We ran CHGNet 0.3.0 (machine-learned potential) on Na2Ni3SbO8 (R-3m) and found that its volume of the conventional unit cell (hexagonal axes) is 495.1 Å³ and its number of formula units Z is 3. We ran DFT-r2SCAN on TaPdB (Cmcm) and found that its volume of the conventional unit cell is 148.3 Å³ and its number of atoms in the cell is 12. When Nb2Zr2CN3 (R-3m) is calculated with PET-MAD-S 1.6 (machine-learned potential), the cell volume (hexagonal axes, Z = 3) is 280.6 Å³ and the volume per atom is 11.69 Å³. When Pt2NiCu3 (C2/m) is calculated with PET-OMat-S (machine-learned potential), the unit cell volume (12 atoms) is 156.3 Å³. We ran DFT-r2SCAN on YSc2HfRh4 (R-3m) and found that its unit-cell volume (hexagonal axes) is 423.1 Å³ and its number of atoms in the cell is 24. We ran DFT-PBEsol on HfSi3O8 (C2) and found that its cell volume (Z = 2) is 430.9 Å³. When fcc nickel is calculated with DFT-r2SCAN, the unit cell volume (4 atoms) is 42.08 Å³. We ran LDA+U on copper(I) tetrabromoaluminate (CuAlBr4) (I-4) and found that its unit cell volume (Z = 2) is 313.1 Å³ and its volume per atom is 26.09 Å³.